Computed values

PBEsol gives CuAu-ordered InCuTe₂ (P4̄m2) a conventional cell volume of 118.4 Å³ and a number of formula units Z of 1.
PBEsol predicts that chalcopyrite cadmium silicon arsenide has a conventional cell volume of 380.6 Å³, a number of formula units Z of 4 and a volume per atom of 23.79 Å³.
MACE-MPA-0+D3(BJ) (machine-learned potential) predicts that SnPtS2Se2 (P2/m) has a conventional cell volume of 131.9 Å³ and a number of atoms in the cell of 6.
vdW-DF-cx predicts that TlBr₂ (I4̄2m) has a conventional cell volume of 449.3 Å³ and a number of atoms in the cell of 12.
HSE06 gives CsRbPdH₄ (I4̄m2) a conventional cell volume (14 atoms) of 331.2 Å³ and a volume per atom of 23.66 Å³.
PBEsol predicts that Bi₆Cu₂SiGeSe₁₄ (P3) has a conventional cell volume of 591.8 Å³, a number of formula units Z of 1 and a volume per atom of 24.66 Å³.
r2SCAN+rVV10 predicts that MgBe₃₁C₁₆ (I4̄3m) has a conventional cell volume of 668.2 Å³, a number of atoms in the cell of 96 and a volume per atom of 6.960 Å³.
PET-OMat-S (machine-learned potential) gives Ga₂AsCl (Pmn2₁) (remark: doubtful: the cell's symmetry or starting geometry may have kept it from a lower structure) a conventional cell volume of 180.6 Å³ and a number of formula units Z of 2.
PW91 predicts that LaPd2Si (R-3m) has a conventional cell volume (hexagonal axes) of 245.2 Å³ and a number of atoms in the cell of 12.
r2SCAN gives Ac2SbO2 (Cmce) a conventional cell volume of 1038 Å³ and a number of formula units Z of 8.
PBE predicts that B2O3 (I-42d) has a conventional cell volume of 892.4 Å³, a number of formula units Z of 8 and a volume per atom of 22.31 Å³.
LDA predicts that CuAu-ordered InGaP₂ has a conventional cell volume of 88.83 Å³ and a number of atoms in the cell of 4.
PET-OMAD-S+D3(BJ) (machine-learned potential) gives SiO2 (C2/c) a conventional cell volume of 333.0 Å³ and a number of formula units Z of 8.
r2SCAN predicts that Co2MnAl (P4/mmm) has a conventional cell volume of 46.60 Å³, a number of atoms in the cell of 4 and a volume per atom of 11.65 Å³.
r2SCAN predicts that Sr₂Au₃Ga₆ (P6̄2m) has a conventional cell volume of 234.8 Å³ and a number of formula units Z of 1.
PBE gives Ni₂CuSn (Cmcm) a conventional cell volume of 215.1 Å³ and a number of formula units Z of 4.
r2SCANh predicts that AgBi₃O₆ (P2/m) has a conventional cell volume (10 atoms) of 152.1 Å³.
r2SCAN+rVV10 predicts that UBrClF (R3m) has a conventional cell volume (hexagonal axes) of 298.0 Å³, a number of atoms in the cell of 12 and a volume per atom of 24.83 Å³.
r2SCAN+rVV10 predicts that TeOF₂ (P2₁) has a conventional cell volume (16 atoms) of 233.9 Å³.
PET-OMat-S (machine-learned potential) gives rock-salt magnesium selenide (Fm3̄m) a conventional cell volume of 167.0 Å³ and a number of formula units Z of 4.
HSE06 gives RbNiAsO₄ (R3̄) a conventional cell volume (hexagonal axes, 42 atoms) of 652.3 Å³.
r2SCAN+rVV10 predicts that Sr₄Ga₂Bi₅ (P2/m) has a conventional cell volume of 361.7 Å³ and a number of atoms in the cell of 11.
PET-OMat-S (machine-learned potential) gives zinc germanium nitride (ZnGeN₂) (Pmn2₁) a conventional cell volume (8 atoms) of 95.75 Å³.
r2SCAN+U predicts that PbV₃O₆(PO₄) (P2₁/c) has a conventional cell volume of 781.8 Å³ and a number of formula units Z of 4.